First-principles data

1. Ruddlesden-Popper Fe2Sr3O6, (103)-oriented surface, O termination above Sr, from the bulk band edges: r2SCAN+U E_vac − E_CBM 2.87 eV
2. C2H5CuINS (P31c), (11-20) surface, ending in H over 2 H, from the bulk band edges: r2SCAN+rVV10 E_vac − E_CBM 2.47 eV
3. CrCuSe2 (R3m, No. 160), (10-14)-oriented surface, a half-occupied layer of Cu termination above CrSe, from the bulk band edges: r²SCAN E_vac − E_CBM 4.79 eV
4. Ho2ZnS2O14Te2 (P-1, No. 2), (001)-oriented surface, Ho termination above O, from the bulk band edges: r²SCAN (remark: 4f levels left out) E_vac − E_CBM 3.06 eV
5. Ba5Se4S (Immm, No. 71), (001)-oriented surface, a half-occupied layer of BaS termination above BaSe, from the bulk band edges: r2SCAN+rVV10 E_vac − E_CBM 2.04 eV
6. Al3AsSb2 (P6_3mc, No. 186), (10-10)-oriented surface, 3.7 Å film: MGGAC E_vac − E_CBM 3.13 eV
7. Mg2SrF6 (P-31m, No. 162), (10-11)-oriented surface, 13.6 Å film: GGA-PBEsol E_vac − E_CBM 1.82 eV
8. SrHf4(AsO4)6 (R-3), (10-14) surface, ending in O over Hf2O2, from the bulk band edges: HSE E_vac − E_CBM 2.25 eV
9. Mo2Zn3O9 (P2_1/m, No. 11), (001)-oriented surface, O termination above O and Mo, from the bulk band edges: r²SCAN E_vac − E_CBM 4.83 eV
10. CsCl-type BaTe, (100)-oriented surface, a half-occupied layer of Te termination above Ba, from the bulk band edges: HSE E_vac − E_CBM 4.50 eV; vs expt.: BaTe (cubic, Fm-3m): surface electron affinity = 1.43 eV (298 K)
11. Si2BAs (I-42d), (101) surface, ending in As over Si, from the bulk band edges: r²SCAN E_vac − E_CBM 4.98 eV
12. CuSeO3 (P-1, No. 2), (001)-oriented surface, a half-occupied layer of Cu termination above SeO, from the bulk band edges: r²SCAN E_vac − E_CBM 4.84 eV
13. Mg4SeTe3 (R3m), (11-20) surface, 6.7 Å film: r²SCAN E_vac − E_CBM 3.10 eV
14. GaInCu2Te4 (I-42m, No. 121), (001)-oriented surface, a half-occupied layer of Cu termination above 2 Te, from the bulk band edges: r2SCAN+rVV10 E_vac − E_CBM 4.28 eV
15. Zr2Ca3O7 (Cmcm, No. 63), (110)-oriented surface, Ca termination above ZrO4, from the bulk band edges: r²SCAN E_vac − E_CBM 0.56 eV
16. Ni6Ba8N7 (C2/c, No. 15), (11-1)-oriented surface, Ni (out of BaNi) termination above a half-occupied layer of Ba, Ba (out of BaNi) and N, from the bulk band edges: r²SCAN E_vac − E_CBM 2.18 eV